crystal; symmetry; functional; result
KNaSrCaBr6; R3; r²SCAN; "cell volume (hexagonal axes) 1047 Å³; number of formula units Z 3"
hafnium niobium titanium oxide HfNbTi2O8; Cm; SevenNet-l3i5 (machine-learned potential); volume of the unit cell (24 atoms) 321.3 Å³